{"compound": "Bi12Ru4Sr", "space_group": "#204", "method": "r2SCAN+rVV10", "energy above hull [meV/atom]": 56, "cohesive energy [eV/atom]": 3.56, "states at Fermi level [per eV per atom]": 0.76, "unenhanced Sommerfeld coefficient [mJ/(mol K²)]": 30.4, "density [g/cm³]": 10.94, "formation energy with spin-orbit coupling [eV/atom]": -0.032}